First-principles data

V2WHfSi4 in Pm was studied in LDA, where its cell volume equals 111.8 Å³ and its number of formula units Z equals 1.
Within r²SCAN, BaPt63 in Fm-3m is found to have a volume of the unit cell of 3976 Å³ and a number of atoms in the cell of 256.
rock salt yttrium phosphide was studied in GGA-PBEsol, where its unit cell volume (Z = 4) equals 175.7 Å³.
Ir2RhTe3S6 in C2/m was studied in HISS, where its volume of the unit cell (24 atoms) equals 501.5 Å³ and its volume per atom equals 20.89 Å³.
Within r²SCAN, MnCoPt2 in P4/mmm is found to have a unit cell volume (Z = 1) of 56.36 Å³ and a volume per atom of 14.09 Å³.
Cu4Na2K2Te3Se in Cm was studied in r2SCAN+D3(BJ), where its volume of the conventional unit cell equals 581.1 Å³ and its number of atoms in the cell equals 24.
BaCu2Bi2 in P4/nmm was studied in r2SCAN+rVV10, where its volume of the conventional unit cell (Z = 2) equals 251.5 Å³.
Al2AcYO6 in R32 was studied in r²SCAN, where its conventional cell volume (hexagonal axes) equals 326.7 Å³, its number of atoms in the cell equals 30 and its volume per atom equals 10.89 Å³.
Within r2SCAN+D3, GaCd3SbTe3 in R3m is found to have a volume of the conventional unit cell (hexagonal axes) of 791.0 Å³, a number of formula units Z of 3 and a volume per atom of 32.96 Å³.
Ir2Os4ReLi in P-6m2 was studied in r²SCAN, where its unit-cell volume equals 112.6 Å³ and its number of atoms in the cell equals 8.
B2AsP in P3m1 was studied in r2SCAN+rVV10, where its unit cell volume equals 50.36 Å³ and its number of formula units Z equals 1.
ZnMgNa2As2 in P-4m2 was studied in HSE12s, where its volume of the conventional unit cell equals 131.2 Å³ and its number of formula units Z equals 1.
Within HSE, ZnTiGe in P-6m2 (remark: doubtful: it relaxed to a cell whose proportions differ from the given one's by over 8%) is found to have a cell volume V (3 atoms) of 45.66 Å³.
Ta2RuFe3 in P63/mmc was studied in MACE-MPA-0 (machine-learned potential), where its unit cell volume (Z = 2) equals 165.5 Å³.
DyIr4B4 in P42/n was studied in GGA-PBE, where its cell volume equals 231.7 Å³ and its number of formula units Z equals 2.
LiBO2 in P21/c was studied in PET-OMat-S (machine-learned potential), where its unit cell volume equals 156.1 Å³ and its number of atoms in the cell equals 16.
KSb2Se4 in P-1 was studied in r2SCAN+rVV10, where its unit cell volume equals 408.0 Å³, its number of formula units Z equals 2 and its volume per atom equals 29.14 Å³.
Within r²SCAN, silicon tetraiodide in Pa-3 is found to have a unit cell volume (40 atoms) of 1864 Å³.
Zn6ZrLu in P-6m2 was studied in MACE-MPA-0 (machine-learned potential), where its unit cell volume (8 atoms) equals 137.9 Å³.
LiOH in P4/nmm was studied in GGA-PBEsol, where its unit cell volume (6 atoms) equals 53.16 Å³.
AlSc6N7 in I4/mmm was studied in PET-OMAD-S (machine-learned potential), where its unit cell volume (Z = 2) equals 302.2 Å³.
VCuLi2S4 in P-42m was studied in GGA-PBEsol, where its unit cell volume (Z = 1) equals 186.8 Å³.
cubic uranium dioxide was studied in r2SCAN+U, where its unit cell volume equals 165.1 Å³ and its number of formula units Z equals 4.
Within r2SCAN+rVV10, Pt2NaK3As4 in P-1 is found to have a volume of the unit cell (20 atoms) of 444.8 Å³ and a volume per atom of 22.24 Å³.
Within PET-OMat-S (machine-learned potential), D019 Co3W in P6_3/mmc is found to have a cell volume V (Z = 2) of 92.18 Å³ and a volume per atom of 11.52 Å³.
Within PET-MAD-S 1.6 (machine-learned potential), Sr2Ir2CdSi in P4mm is found to have a unit-cell volume (Z = 1) of 148.4 Å³.
Within HSE03, alpha-titanium in P6_3/mmc is found to have a volume of the conventional unit cell (2 atoms) of 34.42 Å³.
Y3GeTe2 in C2/m was studied in SevenNet-l3i5 (machine-learned potential), where its volume of the unit cell (Z = 2) equals 341.3 Å³ and its volume per atom equals 28.45 Å³.
antifluorite potassium hexachlororhenate was studied in r²SCAN, where its volume of the conventional unit cell equals 961.6 Å³ and its number of formula units Z equals 4.
CoFe7 in Pmmm was studied in EAM (force field), where its unit-cell volume equals 93.19 Å³ and its number of formula units Z equals 1.
Within MACE-MPA-0 (machine-learned potential), UCo6Ge6 in P6/mmm is found to have a unit cell volume of 177.1 Å³, a number of formula units Z of 1 and a volume per atom of 13.62 Å³.
Ag3BiSe4 in I-42m was studied in r²SCAN, where its conventional cell volume equals 452.5 Å³ and its number of atoms in the cell equals 16.